DFT results

| formula | space group | functional | result |
|---|---|---|---|
| Al3Co2La5 | No. 63 | DFT-r2SCAN | unscreened plasma energy of free electrons 1.80 eV; least unscreened plasma energy over polarisations 1.61 eV; lowest plasmon 11.99 eV; plasmonic quality −ε1/ε2 at 633 nm 0.13; sunlight absorbed by an opaque piece 41 %; daylight through a 10 nm film 22 % |
| Au4MnMg3 | No. 123 | DFT-r2SCAN | unscreened plasma energy of free electrons 7.54 eV; least unscreened plasma energy over polarisations 7.37 eV; plasmonic quality −ε1/ε2 at 633 nm 1.7; sunlight absorbed by an opaque piece 18 %; daylight through a 10 nm film 28 %; width of hyperbolic range 0.00 eV |
| Zr3Ge2 | No. 127 | DFT-r2SCAN | unscreened plasma energy of free electrons 3.40 eV; least unscreened plasma energy over polarisations 3.24 eV; lowest plasmon 17.88 eV; sunlight absorbed by an opaque piece 48 %; daylight through a 10 nm film 26 %; width of hyperbolic range 0.00 eV |
| Zr6AgN4 | No. 63 | DFT-r2SCAN | unscreened plasma energy of free electrons 2.89 eV; least unscreened plasma energy over polarisations 2.54 eV; lowest plasmon 15.32 eV; plasmonic quality −ε1/ε2 at 633 nm 0.22; sunlight absorbed by an opaque piece 42 %; daylight through a 10 nm film 28 % |
| YbFe2Si2 | I4/mmm | DFT-r2SCAN | unscreened plasma energy of free electrons 3.35 eV; least unscreened plasma energy over polarisations 3.11 eV; lowest plasmon 17.44 eV; plasmonic quality −ε1/ε2 at 633 nm 0.11; sunlight absorbed by an opaque piece 46 %; daylight through a 10 nm film 35 % |
| Sn9In2Sr3 | No. 71 | DFT-r2SCAN | unscreened plasma energy of free electrons 4.15 eV; least unscreened plasma energy over polarisations 3.34 eV; lowest plasmon 11.91 eV; plasmonic quality −ε1/ε2 at 633 nm 0.44; sunlight absorbed by an opaque piece 30 %; daylight through a 10 nm film 16 % |
| Al4AuIrSr2 | No. 38 | DFT-r2SCAN | unscreened plasma energy of free electrons 3.79 eV; least unscreened plasma energy over polarisations 3.03 eV; lowest plasmon 13.31 eV; plasmonic quality −ε1/ε2 at 633 nm 0.46; sunlight absorbed by an opaque piece 43 %; daylight through a 10 nm film 42 % |
| Mg6GaBi | Amm2 | DFT-r2SCAN | unscreened plasma energy of free electrons 5.75 eV; least unscreened plasma energy over polarisations 5.22 eV; lowest plasmon 11.80 eV; plasmonic quality −ε1/ε2 at 633 nm 1.2; sunlight absorbed by an opaque piece 19 %; daylight through a 10 nm film 15 % |